Computed values

PBEsol+DMFT at 600 K, paramagnetic predicts that Na2TcO4 (Fd-3m) (double counting: following, kelvin: 600) has an E_g (DMFT, paramagnetic) of 0.0 eV, an effective mass enhancement from dynamical mean-field theory of 1.7, an electronic specific heat coefficient γ per formula unit from dynamical mean-field theory of 36.1 mJ/(mol K²), a maximum single-axis long-lived local moment of the paramagnetic phase from DMFT of 0.7 μ_B and a maximum DMFT instantaneous local moment √⟨m_z²⟩ of 1.74 μ_B.
PBEsol+DMFT at 600 K with a fixed double counting, paramagnetic gives NbCo2Pt (I4/mmm) (double counting: fixed, kelvin: 600) an E_g (DMFT, paramagnetic) of 0.0 eV, an effective mass enhancement from dynamical mean-field theory of 2.1, an electronic specific heat coefficient γ per formula unit from dynamical mean-field theory of 42.4 mJ/(mol K²), a maximum single-axis long-lived local moment of the paramagnetic phase from DMFT of 0.7 μ_B and a maximum DMFT instantaneous local moment √⟨m_z²⟩ of 1.74 μ_B.